HSE run on interfacial Si_In in TiN(001)/InP(001), 1.43 × 10¹⁴ atoms per square centimeter (remark: the Fermi level reaches a band edge; a coarse k-mesh; an idealized interface; the same calculation in r2SCAN failed its lab check on Si and Ge) finished: shift of the electron barrier (doped less clean) = -0.50 eV
r²SCAN run on Ir_Ni substitutional defect at the NiSi0.5Ge0.5(010)/Si0.5Ge0.5(001) heterointerface, 1.62 × 10¹⁴ atoms per square centimeter (remark: the Fermi level reaches a band edge; an idealized interface; this method failed its lab check) finished: shift of the electron barrier (doped less clean) = 0.02 eV
r²SCAN run on As_Si substitutional impurity at the interface between TiC(111) and 4H-SiC(0001), 3.05 × 10¹⁴ atoms per square centimeter (remark: a lone dopant may differ; an idealized interface; this method failed its lab check on Si and Ge) finished: shift of the electron barrier (doped less clean) = -0.23 eV
r²SCAN run on H in an interstitial position at the interface of a C54-phase TiSi2(311) film with Si(111), 1.3 × 10¹⁴ atoms per square centimeter (remark: an idealized interface; this method failed its lab check) finished: shift of the electron barrier (doped less clean) = -0.03 eV
HSE run on substitutional Sc on the Ti site at the C54-TiSi2(311)/Si(111) interface, 1.3 × 10¹⁴ atoms per square centimeter (remark: an idealized interface; the same calculation in r2SCAN failed its lab check) finished: shift of the electron barrier (doped less clean) = -0.08 eV
r²SCAN run on C in place of Si at the interface of ScSi(010) on Si(001), 1.69×10¹⁴ per cm² (remark: another sort of site lies lower; the Fermi level reaches a band edge; a lone dopant may differ; an idealized interface; this method failed its lab check) finished: shift of the electron barrier (doped less clean) = 0.24 eV